PBEsol predicts that scandium oxysulfide (space group P-3m1, trigonal) has a cell volume V (5 atoms) of 66.07 Å³.

r2SCAN+rVV10 gives Po<sub>2</sub>Te<sub>3</sub> (space group P3m1, trigonal) a unit cell volume of 530.5 Å³ and a number of formula units Z of 3.

vdW-DF3-opt2 predicts that Cs2NaP (space group P63/mmc) has a unit cell volume of 300.2 Å³, a number of formula units Z of 2 and a volume per atom of 37.52 Å³.

MACE-MPA-0 (machine-learned potential) predicts that Sn5S6 (space group C2/m) has a unit cell volume (Z = 2) of 598.3 Å³.